Calculations on Ca3Cu2Sn3 (C2/m) with r2SCAN meta-GGA yield a minimum Cu–Sn interatomic distance of 2.62 Å, a minimum Ca–Cu interatomic distance of 2.81 Å and a minimum Ca–Sn interatomic distance of 3.26 Å. With r²SCAN+rVV10 with HSE06 band edges, we obtain for a Ca2SiO4(100)/AlF3(11-20) junction a valence-band offset (film minus the substrate) of 3.95 eV and a conduction-band offset (film minus the substrate) of -0.865 eV. With OFR2, we obtain for a substitutional Pb impurity at the In site (site 1 of 3) in La2RhIn8 (Cmmm) (1 of 24 replaced) (remark: doubtful: it includes the strain energy of another functional's geometry) a ΔE_sub of 0.02 eV. Calculations on HfFeCo2 (R-3m) with r²SCAN+SOC yield a spin magnetisation of 1.01 T. With r2SCAN meta-GGA, we obtain for AgIn6Sn3 (P21/m) an electric field gradient V_zz at Ag of -2.85 ×10²¹ V/m² and a quadrupole asymmetry parameter for silver of 0.45. Calculations on TiSi2(010) [Cmcm]/Pd4S(001) with r²SCAN+rVV10 yield an interface separation energy of 4.85 J m-2, a shortest interfacial contact distance of 2.35 Å and a ΔΦ (film relative to the substrate) of 0.50 eV. With r2SCAN meta-GGA, we obtain for K2VO2(PO4) (P21/c) an elastic shear modulus of 12.8 GPa, a Young's modulus of elasticity of 32.5 GPa, a Poisson ratio (ν) of 0.27, a crystal density of 2.63 g/cm3, a bulk modulus of 22.9 GPa and an elastic anisotropy index Aᵁ of 0.46. With r2SCAN meta-GGA, we obtain for Ni9Zn2Sb (P4/mmm) a magnetization M of 0.00 μB per atom. Calculations on the (111) Sc3GaO6 surface (Ia-3) with r2SCAN meta-GGA yield a surface ionisation energy of 6.48 eV. With r2SCAN meta-GGA, we obtain for Ga3AlN3P (R3m) (ε_biax = -0.5% in the (0001) plane) an atomic volume of 13.1 Å³ per atom. With r2SCAN meta-GGA, we obtain for LaCrN2 (Cmce) a density of states at the Fermi level of 0.39 per eV per atom. Calculations on YSc2Au4Si4 (Immm) with r2SCAN meta-GGA yield an electric field gradient V_zz at Y of 2.22 ×10²¹ V/m², a quadrupole asymmetry parameter for yttrium of 0.74, an electric field gradient V_zz at Sc of 0.87 ×10²¹ V/m², a quadrupole asymmetry parameter for scandium of 0.71, a magnitude of the Sc quadrupole coupling constant of 4.60 MHz and a highest zero-field quadrupole resonance frequency of the Sc nuclei of 0.934 MHz. With HSE06 hybrid DFT, we obtain for VNi6Bi (P4/mmm) a wavenumber of the lowest-lying optical phonon at the Brillouin zone centre (negative if imaginary) of 66.17 1/cm. Calculations on Y2ScHf3N6 (C2/m) with r2SCAN meta-GGA yield a visible light transmittance of a 10 nm film of 89 %, an energy width ΔE of the hyperbolic window of 0.00 eV and a mean imaginary part of the interband dielectric function from 800 to 2500 nm of 4.5. Calculations on YScO3(100)/RuO2(100) with r²SCAN+rVV10 (remark: this method missed its lab check) yield an out-of-plane high-frequency dielectric constant of the film of 4.43. Calculations on TlIn3Br8 (C2/m) with r²SCAN+rVV10 yield an energy above the convex hull of 65 meV atom⁻¹, a cohesive energy of the solid of 2.74 eV per atom, a crystal density of 4.47 g/cm3 and a heat of formation with spin-orbit effects included of -0.880 eV per atom. With SCAN+rVV10, we obtain for a substitutional Hf impurity at the Sc site (site 3 of 4) in Sc5Ga3 (C2/m) (1 of 20 replaced) (remark: doubtful: it includes the strain energy of another functional's geometry) a ΔE_sub of 0.37 eV. With r²SCAN+rVV10 shifted to the HSE06 gap, we obtain for C6H6CuN5 (Pmmn) a refractive index n_a at 589 nm of 1.83, a n_b(589 nm) of 1.64 and a refractive index along the c axis at 589 nm of 1.78. With r²SCAN+rVV10, we obtain for ZnGaSi2P4 (C2) an atomic volume of 19.3 Å³ per atom. Calculations on LuScAu2O6 (P2/m) (same cell size and shape as ScGaAu2O6) with r2SCAN meta-GGA yield a wavenumber of the lowest-lying optical phonon at the Brillouin zone centre (negative if imaginary) of -61.97 1/cm. With r2SCAN meta-GGA, we obtain for Rh2Ga5 (C2/c) an atomic volume of 15.9 Å³ per atom. With r2SCAN meta-GGA, we obtain for Zr2MnGa8 (P4/mmm) a Zr 4d partial density of states at the Fermi level per eV per Zr atom of 0.48, a Mn 3d partial density of states at the Fermi level per eV per Mn atom of 0.62, a Ga 4s partial density of states at the Fermi level per eV per Ga atom of 0.071 and a Ga 4p partial density of states at the Fermi level per eV per Ga atom of 0.17. Calculations on a-As–Se (28 at.% As and 72 at.% Se) with r²SCAN+rVV10 (remark: a learned potential made the glass) yield an average Born dynamical charge of arsenic of 1.68 e and an average Born dynamical charge of selenium of -0.65 e. With r2SCAN meta-GGA, we obtain for Tl2CuMnCl6 (C2/m) (120° spin-spiral state) (remark: doubtful) an energy relative to the solution from a ferromagnetic initial guess of 96.12 meV per Mn atom.